Calculated properties

Formula, Symmetry, Method, Result
SrPt₂In₂, "P2₁/m, #11", DFT-r2SCAN, interband part of Im ε(ω) at a photon energy of 0.5 eV 70; interband part of Im ε(ω) at a photon energy of 0.75 eV 42; interband part of Im ε(ω) at a photon energy of 1 eV 37; interband part of Im ε(ω) at a photon energy of 1.25 eV 27; interband part of Im ε(ω) at a photon energy of 1.5 eV 22; interband part of Im ε(ω) at a photon energy of 2 eV 15
CaCu2Ge2, I4/mmm, DFT-r2SCAN, interband part of Im ε(ω) at a photon energy of 3 eV 14; interband part of Im ε(ω) at a photon energy of 5 eV 7.7
RuZnSn4, I4/mcm, DFT-r2SCAN, interband part of Im ε(ω) at a photon energy of 0.5 eV 23; interband part of Im ε(ω) at a photon energy of 0.75 eV 25; interband part of Im ε(ω) at a photon energy of 1 eV 27; interband part of Im ε(ω) at a photon energy of 1.25 eV 25; interband part of Im ε(ω) at a photon energy of 1.5 eV 35; interband part of Im ε(ω) at a photon energy of 2 eV 33
MgInTe₂, "R-3m, #166", r2SCAN+rVV10, interband part of Im ε(ω) at a photon energy of 3 eV 3.9; interband part of Im ε(ω) at a photon energy of 5 eV 9.8
SrPd₆Bi₄, "P-6m2, #187", DFT-r2SCAN, interband part of Im ε(ω) at a photon energy of 3 eV 9.5; interband part of Im ε(ω) at a photon energy of 5 eV 6.8
Zr3Sn, Pm-3m, DFT-r2SCAN, interband part of Im ε(ω) at a photon energy of 0.5 eV 70; interband part of Im ε(ω) at a photon energy of 0.75 eV 55; interband part of Im ε(ω) at a photon energy of 1 eV 40; interband part of Im ε(ω) at a photon energy of 1.25 eV 36; interband part of Im ε(ω) at a photon energy of 1.5 eV 32; interband part of Im ε(ω) at a photon energy of 2 eV 13
La₃Pt₆Zn₂, "Im-3m, #229", DFT-r2SCAN, interband part of Im ε(ω) at a photon energy of 0.5 eV 60; interband part of Im ε(ω) at a photon energy of 0.75 eV 49; interband part of Im ε(ω) at a photon energy of 1 eV 35; interband part of Im ε(ω) at a photon energy of 1.25 eV 29; interband part of Im ε(ω) at a photon energy of 1.5 eV 24; interband part of Im ε(ω) at a photon energy of 2 eV 17
LaIr₂Ge₂, "I4/mmm, #139", DFT-r2SCAN, interband part of Im ε(ω) at a photon energy of 0.5 eV 19; interband part of Im ε(ω) at a photon energy of 0.75 eV 21; interband part of Im ε(ω) at a photon energy of 1 eV 20; interband part of Im ε(ω) at a photon energy of 1.25 eV 18; interband part of Im ε(ω) at a photon energy of 1.5 eV 13; interband part of Im ε(ω) at a photon energy of 2 eV 16